Calculated properties

* monoclinic PdGeBi (C2/m, #12): r²SCAN+rVV10 conventional cell volume 266.0 Å³, number of formula units Z 4
* cubic zinc selenide (Fm-3m, #225): PET-OMat-S (machine-learned potential) conventional cell volume (8 atoms) 155.8 Å³
* monoclinic AgIn2NiBiSb (C2, #5): GAM conventional cell volume (12 atoms) 275.8 Å³, volume per atom 22.98 Å³
* cubic Cs2LiBiCl6 (Fm-3m, #225): SevenNet-0+D3(BJ) (machine-learned potential) conventional cell volume 1179 Å³, number of formula units Z 4, volume per atom 29.48 Å³
* orthorhombic TiTaC (Pnma, #62): r2SCAN meta-GGA conventional cell volume 161.3 Å³, number of atoms in the cell 12
* monoclinic Ti5Sn17Sb2O48 (C2, #5): r²SCANh conventional cell volume 1675 Å³, number of atoms in the cell 144
* tetragonal CsBiF4 (P4/mmm, #123): r2SCAN meta-GGA conventional cell volume (6 atoms) 113.1 Å³
* rhombohedral Sr3YFeO6 (R-3c, #167): r²SCAN+U conventional cell volume (hexagonal axes) 946.4 Å³, number of atoms in the cell 66